| compound | space group | theory | result |
|---|---|---|---|
| trigonal Pb₆C₅Ge | #156 | optB88-vdW | unit-cell volume 257.1 Å³; number of atoms in the cell 12 |
| monoclinic AgBSe₂ | #15 | r2SCAN | cell volume 305.4 Å³; number of formula units Z 4 |
| tetragonal CaNi₄Sb₂ | #136 | r2SCAN | volume of the conventional unit cell 228.0 Å³; number of atoms in the cell 14; volume per atom 16.29 Å³ |
| GaBr3Cl6 | R-3 | rev-vdW-DF2 | unit cell volume (hexagonal axes) 832.5 Å³; number of atoms in the cell 30 |
| tetragonal SnGeS₄ | #88 | r²SCAN+D3(BJ)-ATM | volume of the conventional unit cell 583.3 Å³; number of formula units Z 4 |
| tetragonal NaFe₁₀Co₁₂Bi₂ | #123 | r2SCAN | unit cell volume 342.2 Å³; number of formula units Z 1; volume per atom 13.69 Å³ |
| tetragonal ZrZnSn₂ | #123 | HSE06 | unit cell volume (4 atoms) 84.44 Å³; volume per atom 21.11 Å³ |
| trigonal ordered In₀.₅Ga₀.₅N | #156 | PET-OMAD-S+D3(BJ) (machine-learned potential) | volume of the unit cell 52.75 Å³; number of atoms in the cell 4 |
| LiCoPO4 | Cc | r²SCAN+U | unit-cell volume (Z = 4) 336.0 Å³ |
| triclinic ordered V₂Al₀.₅Ga₂.₅ | #1 | PBEsol | volume of the conventional unit cell (10 atoms) 142.6 Å³; volume per atom 14.26 Å³ |
| trigonal MoW₃Se₇Te | #156 | GFN1-xTB (tight binding) | unit-cell volume 226.9 Å³; number of formula units Z 1 |
| orthorhombic Mn₂TiO₅ | #63 | r²SCAN+U | cell volume 367.0 Å³; number of formula units Z 4 |
| zircon-type lutetium vanadate | - | LDA | unit cell volume (24 atoms) 293.5 Å³; volume per atom 12.23 Å³ |
| tetragonal Ba₂MoWO₈ | #82 | PET-OMat-S (machine-learned potential) | unit cell volume 421.4 Å³; number of atoms in the cell 24 |
| orthorhombic BaCaHfZrO₆ | #47 | MACE-MPA-0 (machine-learned potential) | unit cell volume 146.1 Å³; number of atoms in the cell 10; volume per atom 14.61 Å³ |
| monoclinic Nb₂V₂CN₃ | #10 | vdW-DF3-opt2 | unit cell volume (8 atoms) 77.91 Å³ |